{"compound": "monoclinic GeO₅PbZr", "space_group": "C2/c", "method": "r2SCAN meta-GGA", "number of electrons in occupied 6s states per Pb atom": 1.9, "occupied Pb 6s band center relative to the valence band maximum [eV]": -5.32, "number of electrons in occupied 6p states per Pb atom": 0.8, "occupied Pb 6p band center relative to the valence band maximum [eV]": -3.16, "number of electrons in occupied 4d states per Zr atom": 1.7, "occupied Zr 4d band center relative to the valence band maximum [eV]": -3.51}
{"compound": "monoclinic C₄HN₅", "space_group": "P2₁/c", "method": "r²SCAN+rVV10", "shear modulus of elasticity [GPa]": 8.5, "E-modulus [GPa]": 21.8, "Poisson's ratio": 0.28, "calculated density [g/cm³]": 1.64, "bulk modulus B [GPa]": 14.3, "universal anisotropy": 3.0}
{"compound": "MgZnSeS", "space_group": "P3m1", "system": "at 300 K", "method": "r2SCAN meta-GGA", "frequency at which the normalised accumulated lattice thermal conductivity reaches 50% [cm-1]": 51, "frequency at which the normalised accumulated lattice thermal conductivity reaches 90% [cm-1]": 133}
{"compound": "orthorhombic AgLaSnTe₃", "space_group": "Cmcm", "method": "r²SCAN+rVV10", "Ag–Te nearest-neighbor distance [Å]": 2.80, "La–Te nearest-neighbor distance [Å]": 3.22, "Sn–Te nearest-neighbor distance [Å]": 3.26}
{"compound": "monoclinic CuO₆TeZn₂", "space_group": "P2₁/c", "method": "HSE06 hybrid DFT", "high-frequency relative permittivity": 4.18, "index of refraction": 2.04, "double refraction": 0.098, "R (below Eg)": 0.118, "electronic polarizability [Å³ per formula unit]": 13.2}
{"compound": "monoclinic Br₄CsHgIn", "space_group": "C2/m", "method": "r²SCAN+rVV10", "E_hull [meV per atom]": 91, "atomization energy per atom [eV/atom]": 2.57, "calculated density [g/cm³]": 4.77, "formation energy with SOC [eV/atom]": -1.111}
{"compound": "orthorhombic CuPd₁₄Te", "space_group": "Amm2", "method": "r2SCAN meta-GGA", "mean atomic volume [A^3/atom]": 15}
{"compound": "tetragonal Al₄Cr₂Zr", "space_group": "I4/mmm", "method": "r2SCAN meta-GGA", "reflectance dip wavelength [nm]": 520, "minimum reflectance of the dip [%]": 43}
{"compound": "C14H19NO5", "space_group": "P1", "method": "r²SCAN+rVV10 shifted to the HSE06 gap", "static index of refraction (electronic only)": 1.64, "high-frequency relative permittivity": 2.69, "refractive index at 589 nm": 1.67, "long-wavelength refractive-index anisotropy": 0.184, "birefringence Δn at 589 nm": 0.216, "Abbe number Vd": 30}
{"compound": "tetragonal Cu₄P₂Y", "space_group": "P4₂/mnm", "system": "(001) face, 9.4 Å film", "method": "HSE06 hybrid DFT", "density of states within about 0.2 eV of the Fermi energy [states/eV per atom]": 0.272}
{"compound": "zinc-blende CdTe", "space_group": "F-43m", "method": "the study of doping limits (r²SCAN, against HSE06's band edges)", "E_CBM − E_pin for n-type doping [eV]": -0.43, "p-type dopability limit above the valence band edge [eV]": -0.24}
{"compound": "tetragonal Ge₃Si₄", "space_group": "I4̄m2", "system": "V_Si⁰ (site 2 of 4), 28-atom cell, Ge-rich", "method": "optB86b-vdW", "remark": "doubtful: it includes the strain energy of another functional's geometry", "E_form [eV]": 2.7}
{"compound": "CaIrPb2", "space_group": "Cmcm", "system": "-1% biaxial strain in the (001) plane", "method": "r2SCAN meta-GGA", "density of states within about 0.2 eV of the Fermi energy [states/eV per atom]": 0.484, "strain-induced change in total energy [meV per atom]": 1.195, "average in-plane stress (σxx + σyy)/2 (tensile > 0) [GPa]": -0.750}
{"compound": "Ag2HgSnTe2S2", "space_group": "C2", "system": "holes", "method": "HSE06 + spin-orbit coupling", "max. power factor/τ (T = 300 K) [×10¹⁰ W/(m K² s)]": 12, "max. power factor/τ (T = 600 K) [×10¹⁰ W/(m K² s)]": 32, "max. power factor/τ (T = 900 K) [×10¹⁰ W/(m K² s)]": 49}
{"compound": "C18H4F10N2O", "space_group": "P1", "method": "r²SCAN+rVV10 shifted to the HSE06 gap", "static index of refraction (electronic only)": 2.00, "high-frequency relative permittivity": 3.99, "refractive index at 589 nm": 2.51, "long-wavelength refractive-index anisotropy": 1.025, "birefringence Δn at 589 nm": 2.031, "direct absorption edge (α = 1 μm⁻¹) [eV]": 2.46}
{"compound": "paralstonite BaC₂CaO₆", "system": "F_O, site 6g at 0.18 0.65 0.18, in the growth that favours it most", "method": "r²SCAN with HSE06 band edges", "defect formation energy at the valence band maximum (q = 0) [eV]": 2.51, "defect formation energy at the valence band maximum (q = -1) [eV]": 5.33}
{"compound": "La4AgCu6S10", "space_group": "P-1", "method": "r2SCAN meta-GGA", "elastic stiffness constant C45 [GPa]": -5.4, "elastic stiffness constant C46 [GPa]": -4.9, "elastic stiffness constant C56 [GPa]": 2.4}
{"compound": "Al2BAs3", "space_group": "I-4m2", "system": "at 4 GPa", "method": "r2SCAN meta-GGA", "calculated direct gap Eg,dir [eV]": 1.204}
{"compound": "orthorhombic F₆NO₂Pt", "space_group": "Cmmm", "system": "at 1 GPa", "method": "r²SCAN+D3(BJ)", "density of states within about 0.2 eV of the Fermi energy [states/eV per atom]": 0.534, "DOS spin polarization near EF [%]": -93.91, "largest local spin magnetic moment μ_spin [μ_B]": 0.419}
{"compound": "orthorhombic Br₄Li₂Mg", "space_group": "Cmmm", "system": "holes", "method": "HSE06 + spin-orbit coupling", "max. power factor/τ (T = 300 K) [×10¹⁰ W/(m K² s)]": 13, "max. power factor/τ (T = 600 K) [×10¹⁰ W/(m K² s)]": 30, "max. power factor/τ (T = 900 K) [×10¹⁰ W/(m K² s)]": 44}
{"compound": "monoclinic O₃RuSr", "space_group": "C2/m", "system": "(001) face, top layer Sr, then O, from the bulk band edges", "method": "HSE06 hybrid DFT", "surface EA [eV]": 4.1}
{"compound": "orthorhombic CaGaRhZn₂", "space_group": "Imm2", "method": "r2SCAN meta-GGA", "worst-axis resistivity scaling figure of merit ρ0 × λ [×10⁻¹⁶ Ω m²]": 15.9}
{"compound": "triclinic F₈Li₂RbSn", "space_group": "P1̄", "method": "r²SCAN shifted to the HSE06 gap", "refractive index for 589 nm light polarised at an angle of 33° to the b-axis": 1.38, "principal refractive index at 589 nm (axis inclined 50° to c)": 1.38, "refractive index for 589 nm light polarised at an angle of 44° to the a-axis": 1.52}
{"compound": "Ag2Au2SnSb", "space_group": "P4mm", "method": "r2SCAN meta-GGA", "lowest zone-center optical phonon frequency (negative if imaginary) [cm-1]": 35.59}